DFT results

Compound  Symmetry  System  Method  Remark  Result
Sc₃AuN  No. 221  -  DFT (r2SCAN)  -  crystallographic density Dx 6.80 g cm⁻³; energy relative to the most stable decomposition products 45 meV per atom; cohesion energy 5.33 eV per atom; N(EF) 1.21 per eV per atom
Al5P3As2  C2  -  DFT (r2SCAN)  -  crystallographic density Dx 2.932 g cm⁻³; avg. NN distance rNN 2.388 Å; unit cell dimension a 12.41 Å; b 5.553 Å; c lattice constant 8.777 Å; lattice angle β of the conventional cell 135.0 deg
Au(SeO₃)Cl  No. 2  vacant Au site, site 1a at 0 0 0  r2SCAN+rVV10 with HSE06 band edges  further charges may be stable  ZPL position for electron capture by a center of charge 0 1.47 eV; dFC (electron capture, initial charge state 0) 0.41 eV; mean phonon energy of the q → q − 1 electron-capture transition with q = 0 55 meV; luminescence peak if a centre of charge 0 captures an electron radiatively 1.06 eV; FWHM at 300 K of the luminescence from electron capture by a centre of charge 0 0.40 eV
Ba₂Pt₆ZnAs  No. 12  -  DFT (r2SCAN)  -  closest Pt–As contact distance 2.45 Å; closest Pt–Zn contact distance 2.57 Å; closest Ba–Pt contact distance 3.20 Å
La₃Si₂O₇Cl₃  No. 4  -  DFT (r2SCAN)  -  elastic stiffness C11 145 GPa; elastic stiffness C12 56.1 GPa; elastic stiffness C13 59.5 GPa; elastic stiffness C22 132 GPa; elastic stiffness C23 52.8 GPa; elastic stiffness C33 155 GPa
hexagonal YPdAl  P-62m  -  DFT (r2SCAN)  -  elastic stiffness C11 130 GPa; elastic stiffness C12 62.5 GPa; elastic stiffness C13 104 GPa; elastic stiffness C33 109 GPa; elastic stiffness C44 48.1 GPa
Th₂Pd  No. 140  -  PBEsol+SOC  -  plasma frequency along the a axis 3.2 eV; ωp (E ∥ c) 3.5 eV
Li₂MnIrO₆  No. 5  -  r2SCAN+U  -  energy above the convex hull 75 meV per atom; crystallographic density Dx 5.72 g cm⁻³; ΔEf with SOC -1.576 eV per atom
Ca₂CdO₃  No. 71  -  HSE06+BSE  -  n(589 nm) with excitonic effects 2.117
KFeHBP₂O₉  No. 2  -  r2SCAN+U  -  B0 68 GPa
OsSbTe  No. 14  Os-189 Moessbauer spectrometry  DFT (r2SCAN)  -  Os isomer shift relative to a ¹⁸⁹Ir source 0.91 mm/s
Co₂FeGeO₆  No. 146  -  r2SCAN+U  -  valence-band hole effective mass within the ab plane 8.7 m_0; hole effective mass along the c axis 4.8 m_0